Computed values

[r2SCAN] orthorhombic Fe-Ni compound Fe2Ni (Cmcm, no. 63): unit-cell volume = 138.8 Å³, number of formula units Z = 4
[HSE06] monoclinic Cu2MgGeO4 (P2/m, no. 10): unit-cell volume (Z = 1) = 87.52 Å³